First-principles data

Calculations on a two-dimensional (2D) nanosheet of monoclinic S8Se2Sn4Ti (space group C2/m, #12) (2-layer slab) with r2SCAN+D3(BJ) yield a cleaving energy of 0.31 J m⁻².
With r²SCAN, we obtain for LaAuGa3 (space group I4mm) a computed electronic band gap of 0.00 eV.
With r²SCAN, we obtain for the (1 0 0) face of cubic silver iridium sulfide (AgIr2S4) (space group Fd-3m, #227) a surface formation energy of 0.82 J m⁻².
Calculations on a P-on-Ga antisite defect (P_Ga) in tetragonal ordered GaSb0.5P0.5 (space group I-42d, #122) (in the growth regime where the defect forms most readily) with r2SCAN with HSE06 band edges yield a formation energy in the +2 charge state with the Fermi level at the valence band maximum of 1.47 eV, a formation energy in the +1 charge state with the Fermi level at the valence band maximum of 1.88 eV, a formation energy in the 0 charge state with the Fermi level at the valence band maximum of 2.64 eV, a formation energy in the -1 charge state with the Fermi level at the valence band maximum of 3.90 eV and a formation energy in the -2 charge state with the Fermi level at the valence band maximum of 5.27 eV.
With r²SCAN, we obtain for trigonal MgO9Sb2Sr3 (space group P-3m1, #164) a ratio of bulk to shear moduli (K/G) of 1.51, a longitudinal acoustic velocity of 6.82 km s⁻¹, a speed of sound (transverse waves) of 4.04 km s⁻¹, an average sound speed v_avg of 4.48 km s⁻¹, a T_Debye of 571 K and a minimum lattice thermal conductivity κ_min of 1.5 W m-1 K-1.
With HSE06, we obtain for InGa2AlAs4 (space group C2/m) a computed electronic band gap of 0.00 eV.
Calculations on triclinic Ag2KS3Sb (space group P-1, #2) with MS2 yield an enthalpy of formation of -0.45 eV/atom.
With r2SCAN+rVV10, we obtain for rhombohedral potassium cerium manganese sulfide (K3Ce3MnS8) (space group R-3m, #166) a magnetization of 0.17 T and a P(EF) of 100 %.
Calculations on orthorhombic Sr-Ag compound SrAg2 (space group Imma, #74) with r²SCAN yield a number of 4d electrons per silver atom in filled states of 9.9 and a band center ε_4d − EF of occupied Ag states of -4.94 eV.
Calculations on tetragonal rhodium iron silicide (Rh2FeSi) (space group I4/mmm, #139) with r²SCAN (remark: metallic, and in good metals electrons carry most of the heat) yield a ratio of bulk to shear moduli (K/G) of 3.09, a longitudinal acoustic velocity of 6.06 km s⁻¹, a speed of sound (transverse waves) of 2.88 km s⁻¹, an average sound speed v_avg of 3.24 km s⁻¹, a T_Debye of 412 K and a minimum lattice thermal conductivity κ_min of 1.2 W m-1 K-1.
With r²SCAN, we obtain for a neutral N vacancy (V_N) in triclinic CeHf6N3O9 (space group P1, #1) (N-rich) a defect formation energy of 4.26 eV.
Calculations on Nb3Re (space group Pm-3n) with r²SCAN yield a computed electronic band gap of 0.00 eV.
With rVV10+SOC, we obtain for trigonal HfS2Se2V (space group P-3m1, #164) (m/n superlattice, m = 2, n = 2) a computed electronic band gap of 0.00 eV.
Calculations on Rb2NbTe3O12 (space group R-3m) with r²SCAN yield a magnetization M of 0.00 μB/atom.
Calculations on cubic silver telluride (AgTe2) (space group Pa-3, #205) with r2SCAN+rVV10 yield a modulus of rigidity (G) of 17 GPa and a Young modulus of 46 GPa.
With HSE06, we obtain for monoclinic C4H7BrINTe2 (space group Cc, #9) (uniaxial strain ε = -1% along [001]) a computed min. direct gap of 2.776 eV, a direction-averaged hole mass mh (harmonic mean) of 2.262 m0, a strain-induced change in total energy of 0.013 meV atom⁻¹ and a uniaxial tensile stress (negative in compression) of -0.050 GPa.